[r2SCAN+rVV10] glassy S38Ge32Te18P12 (remark: a learned potential made the glass): harmonic heat capacity (500 K) = 0.387 J/(g K), harmonic heat capacity (600 K) = 0.391 J/(g K)
[r2SCAN+rVV10] glassy SnO2-In2O3-ZnO-Al2O3 (molar ratio 48.4:13.7:27.3:10.6) (remark: a learned potential made the glass): harmonic heat capacity (100 K) = 0.176 J/(g K), harmonic heat capacity (150 K) = 0.262 J/(g K), harmonic heat capacity (200 K) = 0.330 J/(g K), harmonic heat capacity (250 K) = 0.381 J/(g K), harmonic heat capacity (300 K) = 0.419 J/(g K), harmonic heat capacity (400 K) = 0.468 J/(g K)
[r2SCAN+rVV10] glassy Ga2O3-GeO2-WO3 (molar ratio 35.1:37.8:27) (remark: a learned potential made the glass; the cells have voids): harmonic heat capacity (500 K) = 0.510 J/(g K), harmonic heat capacity (600 K) = 0.531 J/(g K)
[r2SCAN+rVV10] glassy N44Si56 (2.637 g/cc) (remark: a learned potential made the glass): harmonic heat capacity (100 K) = 0.195 J/(g K), harmonic heat capacity (150 K) = 0.356 J/(g K), harmonic heat capacity (200 K) = 0.496 J/(g K), harmonic heat capacity (250 K) = 0.613 J/(g K), harmonic heat capacity (300 K) = 0.707 J/(g K), harmonic heat capacity (400 K) = 0.842 J/(g K)
[r2SCAN+rVV10] amorphous La43Al22Hf18Zr17 oxynitride with 46% N (remark: a learned potential made the glass): harmonic heat capacity (500 K) = 0.397 J/(g K), harmonic heat capacity (600 K) = 0.409 J/(g K)
[r²SCAN] melt-quenched amorphous Fe52Ni24B12Co12 (remark: a learned potential made the glass; some cells are partly ordered): harmonic heat capacity (100 K) = 0.236 J/(g K), harmonic heat capacity (150 K) = 0.328 J/(g K), harmonic heat capacity (200 K) = 0.379 J/(g K), harmonic heat capacity (250 K) = 0.410 J/(g K), harmonic heat capacity (300 K) = 0.429 J/(g K), harmonic heat capacity (400 K) = 0.451 J/(g K)
[r2SCAN+rVV10] glassy SiO2-B2O3-P2O5 (molar ratio 67.5:25.8:6.6) (remark: a learned potential made the glass): harmonic heat capacity (100 K) = 0.288 J/(g K), harmonic heat capacity (150 K) = 0.437 J/(g K), harmonic heat capacity (200 K) = 0.566 J/(g K), harmonic heat capacity (250 K) = 0.678 J/(g K), harmonic heat capacity (300 K) = 0.775 J/(g K), harmonic heat capacity (400 K) = 0.929 J/(g K)
[r2SCAN+rVV10] glassy Al2O3-SiO2-Y2O3 (molar ratio 39.6:50.7:9.7) (remark: a learned potential made the glass): harmonic heat capacity (500 K) = 0.878 J/(g K), harmonic heat capacity (600 K) = 0.927 J/(g K)
[r2SCAN+rVV10] amorphous Si65H35 at 1.953 g/cm³ (remark: a learned potential made the glass; the alloy has partly unmixed): harmonic heat capacity (500 K) = 1.05 J/(g K), harmonic heat capacity (600 K) = 1.11 J/(g K)
[r²SCAN] melt-quenched amorphous Ni46Fe38B16 (remark: a learned potential made the glass; some cells are partly ordered): harmonic heat capacity (500 K) = 0.474 J/(g K), harmonic heat capacity (600 K) = 0.482 J/(g K)
[r2SCAN+rVV10] amorphous Ge15Se45Te40 (remark: a learned potential made the glass): harmonic heat capacity (100 K) = 0.192 J/(g K), harmonic heat capacity (150 K) = 0.221 J/(g K), harmonic heat capacity (200 K) = 0.234 J/(g K), harmonic heat capacity (250 K) = 0.241 J/(g K), harmonic heat capacity (300 K) = 0.246 J/(g K), harmonic heat capacity (400 K) = 0.250 J/(g K)
[r2SCAN+rVV10] glassy Se50Sb20Ag15Ge15 (remark: a learned potential made the glass): harmonic heat capacity (100 K) = 0.208 J/(g K), harmonic heat capacity (150 K) = 0.239 J/(g K), harmonic heat capacity (200 K) = 0.253 J/(g K), harmonic heat capacity (250 K) = 0.260 J/(g K), harmonic heat capacity (300 K) = 0.264 J/(g K), harmonic heat capacity (400 K) = 0.269 J/(g K)
[r2SCAN+rVV10] amorphous In73W17Al10 oxide (remark: a learned potential made the glass): harmonic heat capacity (100 K) = 0.162 J/(g K), harmonic heat capacity (150 K) = 0.234 J/(g K), harmonic heat capacity (200 K) = 0.289 J/(g K), harmonic heat capacity (250 K) = 0.330 J/(g K), harmonic heat capacity (300 K) = 0.360 J/(g K), harmonic heat capacity (400 K) = 0.398 J/(g K)
[r2SCAN+rVV10] glassy In2O3-SnO2-Ga2O3 (28.3 mol% In2O3 and 16.7 mol% Ga2O3, balance SnO2) (remark: a learned potential made the glass): harmonic heat capacity (500 K) = 0.452 J/(g K), harmonic heat capacity (600 K) = 0.467 J/(g K)
[r2SCAN+rVV10] amorphous Ti91Ta9 oxide (remark: a learned potential made the glass): harmonic heat capacity (100 K) = 0.214 J/(g K), harmonic heat capacity (150 K) = 0.348 J/(g K), harmonic heat capacity (200 K) = 0.455 J/(g K), harmonic heat capacity (250 K) = 0.536 J/(g K), harmonic heat capacity (300 K) = 0.596 J/(g K), harmonic heat capacity (400 K) = 0.674 J/(g K)
[r²SCAN] melt-quenched amorphous Fe74Si13B9Zr3Cu1 (remark: a learned potential made the glass): harmonic heat capacity (100 K) = 0.238 J/(g K), harmonic heat capacity (150 K) = 0.335 J/(g K), harmonic heat capacity (200 K) = 0.391 J/(g K), harmonic heat capacity (250 K) = 0.424 J/(g K), harmonic heat capacity (300 K) = 0.446 J/(g K), harmonic heat capacity (400 K) = 0.470 J/(g K)
[r2SCAN+rVV10] glassy Te65Ge35 (remark: a learned potential made the glass): harmonic heat capacity (100 K) = 0.183 J/(g K), harmonic heat capacity (150 K) = 0.205 J/(g K), harmonic heat capacity (200 K) = 0.215 J/(g K), harmonic heat capacity (250 K) = 0.220 J/(g K), harmonic heat capacity (300 K) = 0.223 J/(g K), harmonic heat capacity (400 K) = 0.226 J/(g K)
[r2SCAN+rVV10] amorphous Si-La-O-N (cation ratio Si:La = 93:7, N/(N+O) = 0.63) (remark: a learned potential made the glass): harmonic heat capacity (500 K) = 0.839 J/(g K), harmonic heat capacity (600 K) = 0.897 J/(g K)
[r2SCAN+rVV10] glassy TiO2-La2O3-Al2O3-Nb2O5 (molar ratio 63.9:13.6:12.2:10.2) (remark: a learned potential made the glass): harmonic heat capacity (100 K) = 0.206 J/(g K), harmonic heat capacity (150 K) = 0.320 J/(g K), harmonic heat capacity (200 K) = 0.411 J/(g K), harmonic heat capacity (250 K) = 0.480 J/(g K), harmonic heat capacity (300 K) = 0.531 J/(g K), harmonic heat capacity (400 K) = 0.598 J/(g K)
[r²SCAN] melt-quenched amorphous Ta40Ti36Si24 (remark: a learned potential made the glass): harmonic heat capacity (500 K) = 0.250 J/(g K), harmonic heat capacity (600 K) = 0.253 J/(g K)
[r2SCAN+rVV10] glassy In0.8Zn0.2O1.4 (remark: a learned potential made the glass): harmonic heat capacity (500 K) = 0.431 J/(g K), harmonic heat capacity (600 K) = 0.442 J/(g K)
[r2SCAN+rVV10] glassy Al2O3-MgO (molar ratio 61.3:38.7) (remark: a learned potential made the glass): harmonic heat capacity (500 K) = 1.03 J/(g K), harmonic heat capacity (600 K) = 1.08 J/(g K)
[r2SCAN+rVV10] glassy B20C75Si5 (2.945 g/cc) (remark: a learned potential made the glass): harmonic heat capacity (500 K) = 1.28 J/(g K), harmonic heat capacity (600 K) = 1.44 J/(g K)
[r2SCAN+rVV10] glassy Se64Ge24Ga12 (remark: a learned potential made the glass): harmonic heat capacity (500 K) = 0.320 J/(g K), harmonic heat capacity (600 K) = 0.322 J/(g K)